Simulation summary

formula; space group; theory; remark; result
Mg3GaO2; P63/mmc; DFT-r2SCAN; -; total magnetic moment per formula unit 0.00 μB
In2IrO5; #14; DFT-r2SCAN; the magnetic order is undecided; net moment per formula unit 1.00 μB
MgMnO2; P21/m; HSEsol; -; magnetic moment per formula unit 0.00 μB
Ce3CCl5; #15; r2SCAN+U; -; total spin moment 3.00 μB/formula unit
CoPtCu5; #8; DFT-PBEsol; another spin order may be lower; magnetic moment 1.67 μB/formula unit
MgMnNi2C; #123; MVS; not the ground state; total magnetic moment 2.28 μB per formula unit
FeC6N2H4Br2; Pmc21; r2SCAN+rVV10; -; net moment per formula unit 0.00 μB
NdNiBN; #129; DFT-r2SCAN; 4f moments left out; net magnetic moment 0.00 μB per formula unit
YZnAl; #194; DFT-r2SCAN; -; net magnetic moment per f.u. 0.00 μ_B
Eu2Pt; Fm-3m; PBEsol+SOC; another spin order may be lower; total spin moment per formula unit 13.87 μB
Zr2MoCoIr2Si3; #38; DFT-PBEsol; -; net moment per formula unit 0.36 μB
W2Se3S; #11; r2SCAN+rVV10; -; magnetic moment per formula unit 0.00 μB
AgTaO3; #47; DFT-r2SCAN; -; net moment 0.00 μB/formula unit
HfVS2Se2; #12; HISS; another spin order may be lower; net magnetic moment per f.u. 1.14 μ_B
AgMn12Se12At; #1; DFT-HSE06; -; magnetic moment 0.00 μB/formula unit
Sc6Co6NiAl16; #225; DFT-PBE; -; magnetic moment per formula unit 0.00 μB
Sc4As2S3; #164; r2SCAN+rVV10; -; total magnetic moment per formula unit 0.00 μB
NiPt2; Fm-3m; revPBE; another spin order may be lower; total magnetic moment per formula unit 1.83 μB
TiZr2MoN4; #156; HSEsol; another spin order may be lower; magnetic moment 1.47 μB per formula unit
BaLa3Ga4; #47; r2SCAN+rVV10; -; total magnetic moment 0.51 μB per formula unit
CrTaN2; #8; DFT-r2SCAN; -; magnetic moment 0.00 μB/formula unit
TaCoSi; #62; DFT-PBE; -; net moment 0.00 μB/formula unit
Pd8ZnSb2; #71; DFT-r2SCAN; -; net magnetic moment per f.u. 0.00 μ_B
CoIr2; #164; DFT-HSE06; other calculations of this phase find no net moment; total spin moment per formula unit 1.88 μB
ScZrF6; #225; DFT-r2SCAN; -; total magnetic moment 1.00 μB per formula unit
TiGa3; #221; DFT-r2SCAN; -; magnetic moment 0.00 μB per formula unit
CaNbO2N; #26; DFT-HSE06; -; net moment 0.00 μB/formula unit
TlIn3O3(OH)5F; #8; HSE06+D3; -; total magnetic moment per formula unit 0.00 μB
Li2FeTeO6; P-1; r2SCAN+U; -; total magnetic moment 0.00 μB per formula unit
Fe3Pt2Pd3; #115; DFT-PBEsol; another spin order may be lower; magnetic moment 10.72 μB/formula unit
Ca2TiRuO6; #225; DFT-PBE; another spin order may be lower; total magnetic moment per formula unit 1.99 μB
MnZrS3; #11; DFT-HSE06; other calculations of this phase find no net moment; magnetic moment per formula unit 5.00 μB